Simulation summary

Within RPBE, double perovskite Ba2ScNbO6 (compare: mixture) is found to have a GGA-RPBE energy gap of 2.72 eV.
Y2Pd6B (space group P4/mmm) (compare: structure) was studied in RPBE, where its GGA-RPBE energy gap equals 0.00 eV.